Computed values

- spinel SnInCuS4 (Imma, No. 74): r2SCAN meta-GGA gap slope with pressure 35.6 meV/GPa, theoretical gap slope with log volume -2.79 eV, theoretical least direct gap slope with log volume -3.42 eV, hydrostatic bulk modulus 78.6 GPa
- Tl2TeCl6 (Fm-3m): r²SCAN+rVV10 gap slope with pressure -81.5 meV/GPa, theoretical gap slope with log volume 1.86 eV, theoretical least direct gap slope with log volume 1.41 eV, hydrostatic bulk modulus 22.8 GPa
- MgNa4Ge2Se6 (C2, No. 5): r2SCAN meta-GGA gap slope with pressure 18.5 meV/GPa, theoretical gap slope with log volume -0.55 eV, theoretical least direct gap slope with log volume -0.62 eV, hydrostatic bulk modulus 30.0 GPa
- arsenopyrite-type RuAsS: r2SCAN meta-GGA gap slope with pressure 6.2 meV/GPa, theoretical gap slope with log volume -1.03 eV, theoretical least direct gap slope with log volume -1.83 eV, hydrostatic bulk modulus 165 GPa
- Ca2SnSe3 (P-3m1): r²SCAN+rVV10 gap slope with pressure -10.1 meV/GPa, theoretical gap slope with log volume 0.54 eV, theoretical least direct gap slope with log volume 0.54 eV, hydrostatic bulk modulus 54.0 GPa
- BeCd3O4 (Pmn2_1, No. 31): r2SCAN meta-GGA gap slope with pressure 5.6 meV/GPa, theoretical gap slope with log volume -0.72 eV, theoretical least direct gap slope with log volume -0.72 eV, hydrostatic bulk modulus 129 GPa
- V2ScO6 (Cm, No. 8): r²SCAN+U gap slope with pressure -22.3 meV/GPa, theoretical gap slope with log volume 2.99 eV, theoretical least direct gap slope with log volume 2.99 eV, log moment slope with log volume 0.20, hydrostatic bulk modulus 134 GPa
- Al4SrSb2O12 (I4/m, No. 87): r2SCAN meta-GGA gap slope with pressure 45.6 meV/GPa, theoretical gap slope with log volume -7.14 eV, theoretical least direct gap slope with log volume -7.14 eV, hydrostatic bulk modulus 156 GPa